Q: What does r2SCAN+U give for PbFe₃O₁₃P₃ (P2₁/m)?
A: The elastic constant (C44) is 36.6 GPa, the elastic constant (C55) is 32.8 GPa, the elastic constant (C66) is 49.6 GPa, the elastic constant (C15) is -18.3 GPa, the elastic constant (C25) is -6.6 GPa and the elastic constant (C35) is -1.1 GPa.

Q: What does r²SCAN give for Ag₈Mg₃Ba₃ (Immm)?
A: The plasma frequency is 3.60 eV, the rms Fermi velocity is 5.23 ×10⁵ m/s, the resistivity times mean free path is 21.6 ×10⁻¹⁶ Ω m², the lowest plasma frequency is 3.06 eV, the highest plasma frequency is 4.39 eV and the resistivity times mean free path along best axis is 15.3 ×10⁻¹⁶ Ω m².

Q: What does WC give for AlFe₂ (I4/mcm) (remark: doubtful: it includes the strain energy of another functional's geometry)?
A: The energy of formation is 0.09 eV/atom.

Q: What does r2SCAN+rVV10 give for C15H16N2O2 (P-1)?
A: The electrons per atom (filled shells, C 2p) is 2.8, the band centre from the valence band top (filled shells, C 2p) is -4.62 eV, the electrons per atom (filled shells, H 1s) is 0.7, the band centre from the valence band top (filled shells, H 1s) is -6.04 eV, the electrons per atom (filled shells, O 2p) is 4.8 and the band centre from the valence band top (filled shells, O 2p) is -2.64 eV.

Task: estimate the r2SCAN+U+rVV10 shifted to the HSE06 gap result for TiBr₂ (P6₃mc).
Answer: refractive index at long wavelengths 1.98, electronic permittivity 3.92, refractive index at 589 nm 2.06, birefringence at long wavelengths 0.114, birefringence at 589 nm 0.181 and Abbe number 11

Task: estimate the r²SCAN result for IrHo₃ (Pnma).
Answer: unscreened plasma energy of free electrons 1.92 eV, least unscreened plasma energy over polarisations 1.85 eV, lowest plasmon 13.39 eV, plasmonic quality −ε1/ε2 at 633 nm 0.07, sunlight absorbed by an opaque piece 45 % and daylight through a 10 nm film 30 %

Task: estimate the vdW-DF-cx result for La2ScAlO6 (R-3).
Answer: volume 12.0 Å³/atom

Task: estimate the r2SCAN+rVV10 result for MgRa₂Cl₆ (P2₁/c).
Answer: energy above hull 3 meV/atom, cohesive energy 4.17 eV/atom, density 4.75 g/cm³ and formation energy with spin-orbit coupling -2.717 eV/atom

Q: What does r²SCAN give for the (11-20) surface of Ti4Co3Pd (R-3m) (10.6 Å film) (remark: doubtful)?
A: The calculated band gap is 0.00 eV.

Task: estimate the r²SCAN result for perovskite SnCdO₃.
Answer: binding energy of a hydrogen-like donor 6.7 meV, orbital radius of a hydrogen-like donor 49.2 Å and static permittivity that screens a point charge 22.3

Task: estimate the HSE06 result for a 2D sheet of PbGe₂Br₆.
Answer: calculated widest gap near the Fermi level 3.175 eV and calculated gap between filled and empty levels 3.175 eV

Q: What does r²SCAN give for Rh₅V₂Ti (Pbam)?
A: The quadrupole coupling size (V) is 0.818 MHz and the highest NQR line (V) is 0.171 MHz.

Q: What does BEEF-vdW give for AuHf₃ (Pm-3n)?
A: The calculated band gap is 0.00 eV.

Q: What does r²SCAN give for the (10-11) surface of GaAlO3 (R32) (ending in O over Ga, O and Ga, from the bulk band edges)?
A: The surface ionization energy is 8.41 eV.

Task: estimate the r2SCAN+rVV10 result for UHg₂Se₂ (C2/m).
Answer: volume 28.3 Å³/atom

Task: estimate the r²SCAN result for IrRh₃La₂Si₄ (P-4m2).
Answer: states at Fermi level with spin-orbit coupling 0.47 per eV per atom and cohesive energy with spin-orbit coupling 5.97 eV/atom

Q: What does BSE on r2SCAN give for LiRb₃Cl₄ (R-3c) (element: Li)?
A: The depth of the Li K edge's first peak under the conduction band by the Bethe-Salpeter equation is 2.7 eV and the linear dichroism of the Li K edge is 21.60 Mb.

Task: estimate the r2SCAN+rVV10 result for Mn3AlTe6 (Pm) (at 300 K).
Answer: median speed (heat carriers along the best direction) 1.1 km/s and median lifetime (heat carriers along the best direction) 9.4 ps

Task: estimate the r²SCAN result for Ca₆ON₂F₃ (C2/m).
Answer: electrons outside the atoms per formula unit 0.29

Q: What does r2SCAN+SOC give for p-type conduction in GaNa₅Ge₂ (P2₁/m) (remark: The undoped crystal's own electrons and holes change the coefficient by 10 μV/K or more up to 10¹⁹ per cm³ at 600 K and up to 10²⁰ at 900 K, and the second set's often at heavier doping and lower temperature too. Those values, of which some even have their sign reversed, hang on the gap, and on giving electrons and holes the same relaxation time. r2SCAN usually makes a gap too narrow. HSE06 gives these bands a gap of 0.38 eV)?
A: The highest power factor over relaxation time (with a coefficient of at least 100 microvolt per K, 300 K) is 13 ×10¹⁰ W/(m K² s).

Task: estimate the r2SCAN+rVV10 result for Cmc2₁ Rb₂S₃ (110) covered by C2/c MgGeO₃ (110), lattice match 2.
Answer: work of separation 0.546 J/m², shortest distance across 2.47 Å and interface dipole 1.19 eV

Task: estimate the r2SCAN+SOC result for GaTi₃C (Pm-3m) ((001) in-plane biaxial strain of +3%).
Answer: volume 14.9 Å³/atom

Q: What does HSE06 give for Bi on Y's site in amorphous Y2O3 (mean over sites) (remark: this method missed its lab check; a learned potential made the glass)?
A: The vertical level above valence band (charge 0 to +1) is 0.29 eV, the vertical level below conduction band (charge 0 to +1) is 4.92 eV, the vertical level above valence band (charge -1 to 0) is 2.38 eV and the vertical level below conduction band (charge -1 to 0) is 2.81 eV.

Q: What does r²SCAN give for Zn₁₁AgSc (C2/m)?
A: The permittivity at 633 nm (ε1) is -4.2 and the permittivity at 633 nm (ε2) is 26.

Q: What does r2SCAN with HSE06 band edges give for an interstitial H atom in FrScSe₂O₈ (P-3) (assuming phase equilibrium with the bulk decomposition products)?
A: The formation energy with Fermi level at valence band top (charge +1) is -1.87 eV, the formation energy with Fermi level at valence band top (charge 0) is 1.72 eV and the formation energy with Fermi level at valence band top (charge -1) is 4.64 eV.

Task: estimate the HSE06+SOC result for Bi₂Ni₂HfMg (I-42d).
Answer: undoped conductivity over relaxation time (300 K) 0.019 ×10¹⁸ per Ω m s, undoped conductivity over relaxation time (600 K) 0.59 ×10¹⁸ per Ω m s and undoped conductivity over relaxation time (900 K) 2.3 ×10¹⁸ per Ω m s

Task: estimate the PBEsol result for BiSnIn (P3m1).
Answer: energy of formation 0.03 eV/atom

Q: What does r²SCAN give for Sc4SbAs2Se (P2/m)?
A: The interband ε2 (3 eV) is 12 and the interband ε2 (5 eV) is 8.3.

Q: What does HSE06 give for FeSb₃P₆O₂₄ (R3)?
A: The sizes of the largest moments within atomic spheres (Fe) is 4.14 μB.

Task: estimate the r2SCAN+U result for Mg2HfV2O6 (Pnma).
Answer: volume 10.8 Å³/atom

Task: estimate the r2SCAN and r2SCAN+rVV10 result for Te₂O₃F₂ (P-1).
Answer: static permittivity 14.9

Task: estimate the HSE06 result for CeSO₅H (P2₁/c).
Answer: sizes of the largest moments within atomic spheres (Ce) 0.95 μB